Computed values

| compound | space group | functional | result |
|---|---|---|---|
| HfTeS4 | C2/m, monoclinic | r2SCAN+rVV10 | electron effective mass 0.39 m0 |
| K3La2ScS6 | C2/m | r2SCAN+rVV10 | modulus of the scandium nuclear quadrupole coupling e²Qq/h 1.18 MHz; highest-frequency Sc NQR line 0.243 MHz |